Computed values

Compound	Space group	Method	Result
Lu$_{2}$LaYB$_{16}$	#6	MACE-MPA-0 (machine-learned potential)	unit cell volume (Z = 1) 204.3 Å³
AlSc$_{3}$N$_{4}$	#47	PBE	unit cell volume 86.94 Å³; number of formula units Z 1
ErZrCo$_{2}$	#123	PBEsol	conventional cell volume (Z = 1) 65.72 Å³
LaAlIn2O6	R-3	optPBE-vdW	volume of the unit cell (hexagonal axes, Z = 3) 428.4 Å³
Na$_{2}$Hg$_{2}$Te$_{3}$	#166	optB86b-vdW	unit cell volume (hexagonal axes) 647.9 Å³; number of atoms in the cell 21; volume per atom 30.85 Å³
CaMo$_{4}$Au$_{2}$	#166	r2SCAN	conventional cell volume (hexagonal axes) 1966 Å³; number of atoms in the cell 105; volume per atom 18.72 Å³
RuAl	#198	LDA	conventional cell volume (8 atoms) 107.4 Å³; volume per atom 13.43 Å³
BaNiCu$_{2}$	#166	optB86b-vdW	cell volume (hexagonal axes) 244.7 Å³; number of formula units Z 3
Ga$_{4}$AlAs$_{3}$Sb$_{2}$	#160	MS1	unit cell volume (hexagonal axes) 764.1 Å³; number of formula units Z 3; volume per atom 25.47 Å³
ZrTaNbSb	#139	HISS	unit cell volume (Z = 4) 313.1 Å³
CdSn$_{3}$Se$_{4}$	#123	HSE03	unit cell volume (8 atoms) 210.4 Å³
L10 NiAu	-	PBEsol	conventional cell volume (Z = 1) 27.32 Å³; volume per atom 13.66 Å³
AcAu2	P6/mmm	PBE	volume of the conventional unit cell 80.19 Å³; number of atoms in the cell 3
CoIr2Al4	R-3m	r2SCAN	unit cell volume (hexagonal axes, 21 atoms) 302.0 Å³
wurtzite-stannite Cu$_{2}$CdGeSe$_{4}$	-	r2SCAN	conventional cell volume (Z = 2) 369.7 Å³; volume per atom 23.11 Å³
Ba3IrC	Pmmm	r2SCAN+rVV10	volume of the unit cell (Z = 1) 191.6 Å³; volume per atom 38.33 Å³
YScZr$_{2}$N$_{4}$	#123	r2SCAN	conventional cell volume 99.68 Å³; number of atoms in the cell 8; volume per atom 12.46 Å³
Hf$_{4}$Ti$_{8}$Bi$_{3}$Sb	#8	PBEsol	unit cell volume (32 atoms) 631.1 Å³; volume per atom 19.72 Å³
InAlB$_{2}$As$_{4}$	#25	r2SCAN	cell volume V (8 atoms) 153.5 Å³; volume per atom 19.19 Å³
Mg$_{2}$CdZn$_{2}$Se$_{5}$	#44	r2SCAN+rVV10	unit cell volume 499.4 Å³; number of formula units Z 2
Sr6N2BiSb	Fm-3m	PBEsol	volume of the conventional unit cell 1099 Å³; number of atoms in the cell 40
BaY2Mg2C3	P1	r2SCAN	unit cell volume 1769 Å³; number of atoms in the cell 80
Ba$_{2}$LuWO$_{6}$	#166	r2SCAN+U	volume of the conventional unit cell (hexagonal axes) 436.5 Å³; number of atoms in the cell 30; volume per atom 14.55 Å³
TaRhGa	P63/mmc	r2SCAN	cell volume V 90.36 Å³; number of atoms in the cell 6
Ga$_{5}$P$_{4}$Sb	#119	LC-ωPBE	unit cell volume 417.1 Å³; number of atoms in the cell 20; volume per atom 20.85 Å³
CuNb$_{2}$Se$_{6}$	#12	rev-vdW-DF2	conventional cell volume (18 atoms) 394.4 Å³
Cu$_{3}$Ni	#139	PBEsol	unit cell volume 88.40 Å³; number of formula units Z 2
MnTa$_{2}$W$_{2}$Cr	#12	PET-OMat-S (machine-learned potential)	conventional cell volume (Z = 2) 186.5 Å³; volume per atom 15.54 Å³
Cu$_{3}$WSbTe$_{3}$	#160	r2SCAN	unit cell volume (hexagonal axes) 612.7 Å³; number of formula units Z 3
Cu$_{2}$SnSeS$_{2}$	#36	r2SCAN+rVV10	volume of the unit cell 497.8 Å³; number of formula units Z 4; volume per atom 20.74 Å³
In6Zr9N13	P-3m1	r2SCAN	unit-cell volume (28 atoms) 429.0 Å³
CsRbV$_{2}$N$_{4}$	#216	HSE06	volume of the conventional unit cell 559.6 Å³; number of formula units Z 4